Simulation summary

Q: What does r2SCAN+rVV10 give for hexagonal Bi4Hf5 (P6_3/mcm, hexagonal)?
A: The density ρ is 13.84 g/cc, the cohesion energy is 4.99 eV atom⁻¹ and the N(E_F) is 0.61 per eV per atom.